RbTlNpBr6 in P-31c, #163
functional: r2SCAN+U
cell volume (Z = 2): 740.2 Å³
volume per atom: 41.12 Å³

Sn2SSe3 in C2/m, #12
functional: r2SCAN+D3(BJ)
cell volume: 614.4 Å³
number of formula units Z: 4

Ge2MoSiO6 in R3
functional: rVV10
unit-cell volume (hexagonal axes, Z = 3): 411.7 Å³
volume per atom: 13.72 Å³

TiAgF6 in Fm-3m, #225
functional: r2SCAN-L
unit cell volume: 538.7 Å³
number of atoms in the cell: 32
volume per atom: 16.83 Å³

VWSe2S2 in P-6m2
functional: r²SCAN
cell volume V: 121.3 Å³
number of atoms in the cell: 6
volume per atom: 20.22 Å³

sapphire (Al2O3)
functional: HSE06
unit-cell volume (hexagonal axes, 30 atoms): 254.1 Å³

spinel MgAl2Se4
functional: r²SCAN
unit cell volume: 1245 Å³
number of formula units Z: 8
volume per atom: 22.24 Å³

LiTlInF6 in P312
functional: r²SCAN
cell volume V: 127.6 Å³
number of formula units Z: 1